DFT results

Within r2SCAN meta-GGA, Y2RuAl4Ge2 (I4/mmm) is found to have a nearest neighbours (Ru–Al) of 2.48 Å, a nearest neighbours (Al–Ge) of 2.84 Å and a nearest neighbours (Y–Ge) of 2.98 Å.

Within r2SCAN meta-GGA, Ti4TaFe5 (P4/mmm) is found to have a nearest neighbours (Ti–Fe) of 2.55 Å and a nearest neighbours (Ta–Fe) of 2.62 Å.

Within r2SCAN meta-GGA, TiW (Pmma) is found to have a nearest neighbours (W–W) of 2.69 Å and a nearest neighbours (Ti–W) of 2.70 Å.

Within r2SCAN meta-GGA, Cr2CoPd9 (P4/mmm) is found to have a nearest neighbours (Co–Pd) of 2.73 Å, a nearest neighbours (Cr–Pd) of 2.73 Å and a nearest neighbours (Pd–Pd) of 2.73 Å.